Calculated properties

With r²SCAN with HSE06 band edges, we obtain for a Mn-for-Sn substitution in SrSnS₃ [#62] (remark: further charges may be stable) a (0/−) CTL above the VBM of 1.04 eV and a (0/−) CTL below the CBM of 0.57 eV.
With r²SCAN+U, we obtain for manganese(II) metaphosphate (MnP₂O₆) [#15] a largest local spin moment inside an integration sphere of 4.21 μ_B.